First-principles data

| compound | symmetry | functional | result |
|---|---|---|---|
| NiSr$_{8}$Zn$_{2}$ | C2/m | r2SCAN+rVV10 | distance to the convex hull 101 meV per atom; atomization energy per atom 2.15 eV per atom; density of states at the Fermi level 0.82 per eV per atom; bare Sommerfeld coefficient 21.1 mJ/(mol K²); crystal density 3.12 g/cm³ |
| Hf$_{2}$NiPt$_{5}$ | Pbam | r2SCAN meta-GGA | distance to the convex hull 3 meV per atom; atomization energy per atom 6.78 eV per atom; density of states at the Fermi level 0.06 per eV per atom; bare Sommerfeld coefficient 1.20 mJ/(mol K²); crystal density 18.55 g/cm³; ΔE$_{f}$ with SOC -1.035 eV per atom |
| FeNiPtTa | Pmmm | r2SCAN meta-GGA | distance to the convex hull 96 meV per atom; atomization energy per atom 6.09 eV per atom; density of states at the Fermi level 0.71 per eV per atom; bare Sommerfeld coefficient 6.68 mJ/(mol K²); crystal density 15.02 g/cm³; ΔE$_{f}$ with SOC -0.352 eV per atom |
| AgAl$_{2}$Au$_{2}$Mg | P$\bar{3}$m1 | r2SCAN meta-GGA | distance to the convex hull 68 meV per atom; atomization energy per atom 3.48 eV per atom; density of states at the Fermi level 0.23 per eV per atom; bare Sommerfeld coefficient 3.24 mJ/(mol K²); crystal density 9.55 g/cm³; ΔE$_{f}$ with SOC -0.397 eV per atom |
| La2CrPd3As4 | P-4m2 | r2SCAN meta-GGA | distance to the convex hull 56 meV per atom; atomization energy per atom 4.46 eV per atom; density of states at the Fermi level 0.35 per eV per atom; bare Sommerfeld coefficient 8.1 mJ/(mol K²); crystal density 7.93 g/cm³ |
| Cd$_{3}$La$_{4}$Li | I4/mmm | r2SCAN meta-GGA | distance to the convex hull 11 meV per atom; atomization energy per atom 2.84 eV per atom; density of states at the Fermi level 0.91 per eV per atom; bare Sommerfeld coefficient 17.12 mJ/(mol K²); crystal density 6.17 g/cm³ |
| Cu$_{2}$Ni$_{15}$Sr$_{2}$ | R$\bar{3}$m | r2SCAN meta-GGA | distance to the convex hull 44 meV per atom; atomization energy per atom 4.25 eV per atom; density of states at the Fermi level 0.97 per eV per atom; bare Sommerfeld coefficient 43.5 mJ/(mol K²); crystal density 8.01 g/cm³ |
| Ag$_{3}$Ba$_{2}$Bi$_{4}$In | P$\bar{4}$m2 | r2SCAN+rVV10 | distance to the convex hull 52 meV per atom; atomization energy per atom 3.14 eV per atom; density of states at the Fermi level 0.23 per eV per atom; bare Sommerfeld coefficient 5.3 mJ/(mol K²); crystal density 8.53 g/cm³; ΔE$_{f}$ with SOC -0.447 eV per atom |
| Ag$_{3}$Bi$_{2}$GeTe$_{6}$ | C2/m | r2SCAN+rVV10 | distance to the convex hull 39 meV per atom; atomization energy per atom 2.93 eV per atom; density of states at the Fermi level 0.27 per eV per atom; bare Sommerfeld coefficient 7.6 mJ/(mol K²); crystal density 7.90 g/cm³; ΔE$_{f}$ with SOC -0.095 eV per atom |
| CaGa$_{2}$Pd$_{5}$ | Immm | r2SCAN meta-GGA | distance to the convex hull 50 meV per atom; atomization energy per atom 4.20 eV per atom; density of states at the Fermi level 0.27 per eV per atom; bare Sommerfeld coefficient 5.04 mJ/(mol K²); crystal density 8.55 g/cm³ |
| Al$_{5}$Cu$_{3}$Sr | Cmcm | r2SCAN meta-GGA | distance to the convex hull 50 meV per atom; atomization energy per atom 3.78 eV per atom; density of states at the Fermi level 0.30 per eV per atom; bare Sommerfeld coefficient 6.48 mJ/(mol K²); crystal density 4.32 g/cm³ |
| Al$_{5}$Ca$_{2}$Zn$_{3}$ | P$\bar{4}$m2 | r2SCAN meta-GGA | distance to the convex hull 46 meV per atom; atomization energy per atom 2.93 eV per atom; density of states at the Fermi level 0.27 per eV per atom; bare Sommerfeld coefficient 6.5 mJ/(mol K²); crystal density 3.48 g/cm³ |
| LaMgIr4 | F-43m | r2SCAN meta-GGA | distance to the convex hull 73 meV per atom; atomization energy per atom 6.17 eV per atom; density of states at the Fermi level 1.12 per eV per atom; bare Sommerfeld coefficient 15.84 mJ/(mol K²); crystal density 14.41 g/cm³; ΔE$_{f}$ with SOC -0.497 eV per atom |
| BiSb$_{2}$Sn$_{4}$ | R$\bar{3}$m | r2SCAN+rVV10 | distance to the convex hull 36 meV per atom; atomization energy per atom 3.12 eV per atom; density of states at the Fermi level 0.33 per eV per atom; bare Sommerfeld coefficient 5.46 mJ/(mol K²); crystal density 7.43 g/cm³; ΔE$_{f}$ with SOC 0.032 eV per atom |
| Co$_{3}$Fe$_{5}$ | I4/mmm | r2SCAN meta-GGA | distance to the convex hull 2 meV per atom; atomization energy per atom 4.87 eV per atom; density of states at the Fermi level 0.23 per eV per atom; bare Sommerfeld coefficient 4.32 mJ/(mol K²); crystal density 8.31 g/cm³ |
| Zr2Ir2In | P4/mbm | r2SCAN meta-GGA | distance to the convex hull 13 meV per atom; atomization energy per atom 6.42 eV per atom; density of states at the Fermi level 0.51 per eV per atom; bare Sommerfeld coefficient 6.05 mJ/(mol K²); crystal density 11.94 g/cm³; ΔE$_{f}$ with SOC -0.805 eV per atom |
| CaAu2Bi | Amm2 | r2SCAN meta-GGA | distance to the convex hull 114 meV per atom; atomization energy per atom 3.31 eV per atom; density of states at the Fermi level 0.43 per eV per atom; bare Sommerfeld coefficient 4.04 mJ/(mol K²); crystal density 10.91 g/cm³; ΔE$_{f}$ with SOC -0.484 eV per atom |
| AsAuPd$_{5}$ | P4/mmm | r2SCAN meta-GGA | distance to the convex hull 15 meV per atom; atomization energy per atom 4.08 eV per atom; density of states at the Fermi level 0.43 per eV per atom; bare Sommerfeld coefficient 7.00 mJ/(mol K²); crystal density 11.91 g/cm³; ΔE$_{f}$ with SOC -0.248 eV per atom |
| CaMgPtSn | Amm2 | r2SCAN meta-GGA | distance to the convex hull 31 meV per atom; atomization energy per atom 4.01 eV per atom; density of states at the Fermi level 0.35 per eV per atom; bare Sommerfeld coefficient 3.24 mJ/(mol K²); crystal density 7.02 g/cm³; ΔE$_{f}$ with SOC -0.809 eV per atom |
| ScZr2Fe9 | R-3m | r2SCAN meta-GGA | distance to the convex hull 40 meV per atom; atomization energy per atom 4.90 eV per atom; density of states at the Fermi level 0.50 per eV per atom; bare Sommerfeld coefficient 14.3 mJ/(mol K²); crystal density 7.06 g/cm³ |
| Au$_{2}$CaGa$_{2}$ | P4/nmm | r2SCAN meta-GGA | distance to the convex hull 0.0 meV per atom; atomization energy per atom 3.53 eV per atom; density of states at the Fermi level 0.36 per eV per atom; bare Sommerfeld coefficient 4.30 mJ/(mol K²); crystal density 9.40 g/cm³; ΔE$_{f}$ with SOC -0.626 eV per atom |
| Sr2Pd4Ga3 | Cmce | r2SCAN meta-GGA | distance to the convex hull 62 meV per atom; atomization energy per atom 3.89 eV per atom; density of states at the Fermi level 0.40 per eV per atom; bare Sommerfeld coefficient 8.55 mJ/(mol K²); crystal density 7.77 g/cm³ |
| BiNa$_{2}$O$_{6}$U | P2$_{1}$/c | r2SCAN meta-GGA | distance to the convex hull 60 meV per atom; atomization energy per atom 4.94 eV per atom; density of states at the Fermi level 0.41 per eV per atom; bare Sommerfeld coefficient 9.6 mJ/(mol K²); crystal density 7.02 g/cm³; ΔE$_{f}$ with SOC -2.219 eV per atom |
| Gd$_{2}$Mg$_{3}$PdRh$_{2}$Y | Amm2 | r2SCAN meta-GGA | distance to the convex hull 0.0 meV per atom; atomization energy per atom 4.23 eV per atom; density of states at the Fermi level 0.67 per eV per atom; bare Sommerfeld coefficient 14.22 mJ/(mol K²); crystal density 6.91 g/cm³ |